Calculated properties

Crystal	Method	Remark	Result
a-(Ta$_{2}$O$_{5}$)$_{0.389}$(TiO$_{2}$)$_{0.403}$(BaO)$_{0.208}$	r²SCAN with HSE06's shift	a learned potential made the glass	theoretical Tauc gap 4.456 eV; refractive index n at λ = 633 nm 2.104
amorphous Ge24Se60S16	r²SCAN with HSE06's shift	a learned potential made the glass; this method failed a lab check: Tauc gap, between like materials	theoretical Tauc gap 1.961 eV
a-Ge$_{48}$Sb$_{14}$Te$_{11}$Se$_{27}$ (at.%)	r²SCAN with HSE06's shift	a learned potential made the glass; this method failed a lab check: Tauc gap, between like materials	theoretical Tauc gap 0.435 eV
amorphous Hf63Zr20Al17 oxide	r²SCAN with HSE06's shift	a learned potential made the glass	theoretical Tauc gap 5.302 eV; refractive index n at λ = 633 nm 2.069
amorphous Si86Y14 oxynitride with 72% N	r²SCAN with HSE06's shift	a learned potential made the glass	theoretical Tauc gap 4.576 eV; refractive index n at λ = 633 nm 1.960
a-Si$_{46}$Te$_{54}$ (at.%)	r²SCAN with HSE06's shift	a learned potential made the glass; this method failed a lab check: Tauc gap, between like materials	theoretical Tauc gap 1.171 eV
a-Hf$_{0.91}$Zr$_{0.09}$O$_{0.88}$N$_{0.75}$	r²SCAN with HSE06's shift	a learned potential made the glass	theoretical Tauc gap 3.277 eV; refractive index n at λ = 633 nm 2.459
a-Ge$_{10}$Sb$_{37}$Te$_{53}$ (at.%)	r²SCAN with HSE06's shift	a learned potential made the glass; this method failed a lab check: Tauc gap, between like materials	theoretical Tauc gap 0.585 eV
a-(SiO$_{2}$)$_{0.621}$(B$_{2}$O$_{3}$)$_{0.242}$(GeO$_{2}$)$_{0.137}$	r²SCAN with HSE06's shift	a learned potential made the glass	theoretical Tauc gap 6.377 eV; refractive index n at λ = 633 nm 1.503
amorphous Bi62Si25Ti13 oxide	r²SCAN with HSE06's shift	a learned potential made the glass	theoretical Tauc gap 3.764 eV; refractive index n at λ = 633 nm 2.216
a-Si$_{0.7}$Sr$_{0.21}$Al$_{0.09}$O$_{0.68}$N$_{0.71}$	r²SCAN with HSE06's shift	a learned potential made the glass	theoretical Tauc gap 4.723 eV; refractive index n at λ = 633 nm 1.801
a-Ge$_{22}$Te$_{69}$S$_{9}$ (at.%)	r²SCAN with HSE06's shift	a learned potential made the glass; this method failed a lab check: Tauc gap, between like materials	theoretical Tauc gap 0.687 eV
amorphous Hf67Ta26Y7 oxide	r²SCAN with HSE06's shift	a learned potential made the glass	theoretical Tauc gap 5.011 eV; refractive index n at λ = 633 nm 2.099
amorphous Ge32As28Se22S18	r²SCAN with HSE06's shift	a learned potential made the glass; this method failed a lab check: Tauc gap, between like materials	theoretical Tauc gap 1.08 eV
a-As$_{43}$Sb$_{10}$Te$_{30}$Se$_{17}$ (at.%)	r²SCAN with HSE06's shift	a learned potential made the glass; this method failed a lab check: Tauc gap, between like materials	theoretical Tauc gap 0.774 eV
amorphous Hf51Nb28Si16Al5 oxide	r²SCAN with HSE06's shift	a learned potential made the glass	theoretical Tauc gap 4.468 eV; refractive index n at λ = 633 nm 2.002
a-Ge$_{26}$Se$_{39}$S$_{35}$ (at.%)	r²SCAN with HSE06's shift	a learned potential made the glass; this method failed a lab check: Tauc gap, between like materials	theoretical Tauc gap 2.085 eV
a-Al$_{0.76}$Hf$_{0.13}$Zr$_{0.11}$O$_{0.86}$N$_{0.51}$	r²SCAN with HSE06's shift	a learned potential made the glass	theoretical Tauc gap 3.912 eV; refractive index n at λ = 633 nm 2.004
a-(Ta$_{2}$O$_{5}$)$_{0.83}$(La$_{2}$O$_{3}$)$_{0.17}$	r²SCAN with HSE06's shift	a learned potential made the glass	theoretical Tauc gap 4.837 eV; refractive index n at λ = 633 nm 2.049
amorphous Si76B24 oxynitride with 30% N	r²SCAN with HSE06's shift	a learned potential made the glass	theoretical Tauc gap 5.18 eV; refractive index n at λ = 633 nm 1.632
amorphous Ta61Al22Si17 oxide	r²SCAN with HSE06's shift	a learned potential made the glass	theoretical Tauc gap 4.814 eV; refractive index n at λ = 633 nm 1.906
a-Si$_{0.65}$Ca$_{0.35}$O$_{1.16}$N$_{0.33}$	r²SCAN with HSE06's shift	a learned potential made the glass	theoretical Tauc gap 5.767 eV; refractive index n at λ = 633 nm 1.700
a-(Al$_{2}$O$_{3}$)$_{0.235}$(CaO)$_{0.42}$(SiO$_{2}$)$_{0.346}$	r²SCAN with HSE06's shift	a learned potential made the glass	theoretical Tauc gap 6.090 eV; refractive index n at λ = 633 nm 1.638
a-(HfO$_{2}$)$_{0.737}$(ZrO$_{2}$)$_{0.211}$(Al$_{2}$O$_{3}$)$_{0.053}$	r²SCAN with HSE06's shift	a learned potential made the glass	theoretical Tauc gap 5.406 eV; refractive index n at λ = 633 nm 2.091